Computed values

cesium barium antimonide (CsBaSb) (P63/mmc) | r²SCAN+rVV10 | unit cell volume 247.9 Å³ | number of formula units Z 2
tantalum niobium oxide (Ta3NbO10) (Pmm2) | PET-OMat-S (machine-learned potential) | unit cell volume 179.9 Å³ | number of atoms in the cell 14 | volume per atom 12.85 Å³
lutetium aluminum tungsten oxide (LuAlWO6) (P312) | r²SCAN+rVV10 | unit cell volume 101.8 Å³ | number of atoms in the cell 9
Ac2MgGeO6 (R-3) | r2SCAN | unit cell volume (hexagonal axes, 30 atoms) 367.8 Å³
orthorhombic tridymite (SiO2) (C2221) | PET-OMAD-S (machine-learned potential) | unit cell volume 368.3 Å³ | number of formula units Z 8 | volume per atom 15.34 Å³
titanium niobium nitride (Ti2NbN3) (I4/mmm) | LAK | unit cell volume (12 atoms) 122.8 Å³
CaFeAsO5 (P-1) | r²SCAN+U | unit cell volume 182.2 Å³ | number of formula units Z 2
BP (P-6m2) | GFN1-xTB (tight binding) | unit cell volume 63.61 Å³ | number of formula units Z 2
bcc In | AM05 | unit cell volume (2 atoms) 51.64 Å³
Mg2SeTe (I-42d) | BEEF-vdW | unit cell volume 492.4 Å³ | number of atoms in the cell 16
Au-In compound AuIn3 (P42/mnm) | SevenNet-0 (machine-learned potential) | unit cell volume 432.3 Å³ | number of atoms in the cell 16
CuPtSbS3 (P212121) | r2SCAN | unit cell volume 473.5 Å³ | number of atoms in the cell 24